Calculated properties

RhAsS₄ [C2/m], holes / r²SCAN+SOC (remark: The undoped crystal's own electrons and holes change the coefficient by 10 μV/K or more up to 10¹⁹ per cm³ at 900 K, and the second set's often at heavier doping and lower temperature too. Those values hang on the gap, and on giving electrons and holes the same relaxation time. r2SCAN usually makes a gap too narrow. HSE06 gives these bands a gap of 1.41 eV) / thermopower at 900 K for a doping level of 1e+18 cm⁻³: 147 μV K⁻¹ / thermopower at 900 K for a doping level of 1e+19 cm⁻³: 569 μV K⁻¹ / thermopower at 900 K for a doping level of 1e+20 cm⁻³: 428 μV K⁻¹ / thermopower at 900 K for a doping level of 1e+21 cm⁻³: 231 μV K⁻¹
Al₃Ni₅ [P3m1] / r2SCAN meta-GGA / calculated band gap: 0.00 eV
CaNa₂P₄O₁₂ [P4/nbm], at 300 K / r2SCAN meta-GGA / single-grain lattice thermal conductivity κ_l (c axis, 100 nm grain): 2.4 W/(m K)
Ga₂La₄O₉ [P2₁/c] / r2SCAN meta-GGA / E_g (r2SCAN, no SOC): 4.34 eV
Ga₃Zn₄Sr [P4/mmm] / r2SCAN meta-GGA / interband contribution to ε_2 at 0.5 eV: 67 / interband contribution to ε_2 at 0.75 eV: 46 / interband contribution to ε_2 at 1 eV: 30 / interband contribution to ε_2 at 1.25 eV: 21 / interband contribution to ε_2 at 1.5 eV: 16 / interband contribution to ε_2 at 2 eV: 15
Zn₂MgK₂Se₄ [C2/m], at 300 K / r²SCAN+rVV10 / lattice thermal conductivity (k_L): 0.86 W/(m K) / κ_L (isotopically pure): 0.87 W/(m K) / lattice thermal conductivity including grain-boundary scattering (100 nm grains): 0.77 W/(m K) / lattice thermal diffusivity: 0.53 mm²/s / volumetric heat capacity at constant volume: 1.62 MJ/(m³ K) / heat-capacity-weighted anharmonic linewidth-to-frequency ratio in percent: 7.9
Rb2ZrClI4Br [I4mm] / DFT (PBEsol) / calculated band gap: 1.67 eV
Ca2CoNbO6 [P21/c] / r²SCAN+U / stiffness coefficient c11: 318 GPa / stiffness coefficient c12: 149 GPa / stiffness coefficient c13: 112 GPa / stiffness coefficient c22: 315 GPa / stiffness coefficient c23: 106 GPa / stiffness coefficient c33: 365 GPa
Al₆AuY₂Ge₄ [R-3m] / r2SCAN meta-GGA / average interband ε₂ between 800 and 2500 nm: 15
Al₅N₃PAs [R3m] / DFT (PBEsol) / atomic volume: 14.0 A^3/atom
Ruddlesden–Popper Fe₂Tb₂SrO₇ / r²SCAN+U shifted to the HSE06 gap (remark: 4f levels left out) / lowest photon energy with direct absorption coefficient α_dir ≥ 1 μm⁻¹: 3.98 eV / calculated E_onset − E_g: 0.16 eV / lowest photon energy with direct absorption coefficient α_dir ≥ 10 μm⁻¹: 4.18 eV / coefficient of direct absorption for 589 nm light: 0.00 per μm / photovoltaic efficiency limit of a 0.5 μm film from direct optical transitions: 0.0 %
a-Ni–Y (50 at.% Ni and 50 at.% Y) / r2SCAN meta-GGA (remark: a learned potential made the glass) / Kubo–Greenwood ρ_dc at 300 K: 189 μΩ cm
Mn₉Mo₂Sc [C2] / r2SCAN meta-GGA / maximum spin moment within an atomic sphere: 3.38 Bohr magnetons
V₂Ta₃ [I4/mmm] / DFT (PBEsol) / atomic volume: 15.8 A^3/atom
3R delafossite CuYO₂, electrons in the conduction band / r²SCAN+SOC / thermopower at 300 K for a doping level of 1e+18 cm⁻³: -556 μV K⁻¹ / thermopower at 300 K for a doping level of 1e+19 cm⁻³: -359 μV K⁻¹ / thermopower at 300 K for a doping level of 1e+20 cm⁻³: -174 μV K⁻¹ / thermopower at 300 K for a doping level of 1e+21 cm⁻³: -57 μV K⁻¹
NpYNa₂Te₄ [P2/m] / r²SCAN+rVV10 / ΔE_f: -1.46 eV atom⁻¹